Q: What does r²SCAN give for TiNb2Mo4Al [C2/m]?
A: The unit cell dimension a is 7.798 Å, the unit-cell parameter b is 4.506 Å, the unit cell dimension c is 7.771 Å, the ρ_calc is 8.320 g/cm3, the ⟨d_NN⟩ is 2.713 Å and the mean Al–neighbor distance (8 nearest neighbors) is 2.772 Å.

Q: What does r²SCAN + spin-orbit coupling give for free carriers (electrons) in Ga2Mg3S6 [R3, No. 146]?
A: The peak thermoelectric power factor per relaxation time at 300 K is 2.4 ×10¹⁰ W/(m K² s), the peak thermoelectric power factor per relaxation time at 600 K is 6.3 ×10¹⁰ W/(m K² s) and the peak thermoelectric power factor per relaxation time at 900 K is 11 ×10¹⁰ W/(m K² s).

Task: estimate the r²SCAN+U+rVV10 result for CeMnBr6 [P-31m].
Answer: 300 K effective density of valence-band states N_V 5.5e+20 per cm³, ΔE to next VB (same spin) 0.00 eV and absolute energy difference between the majority- and minority-spin VBMs 0.21 eV

Task: estimate the r²SCAN result for a (110) slab of LiTl [Pm-3m, No. 221] (21.7 Å slab).
Answer: ⟨d_NN⟩ 2.969 Å, distance between the top and bottom atomic planes of the slab 19.86 Å and shortest interatomic distance 2.931 Å

Task: estimate the HSE result for AgO5Se2 [C2/c, No. 15].
Answer: theoretical bandgap energy 1.68 eV

Q: What does r²SCAN+rVV10 give for BaLiS4Ta [P21/m, No. 11]?
A: The heat of formation is -1.58 eV atom⁻¹.

Q: What does HSE give for BaNb4O6 [P4/mmm, No. 123]?
A: The theoretical bandgap energy is 0.00 eV.

Q: What does r²SCAN give for a (10-10) slab of Ge4Ir [P3121, No. 152] (top layer Ge, then Ge)?
A: The isotropic surface stress f (tensile positive) is -0.2 N/m.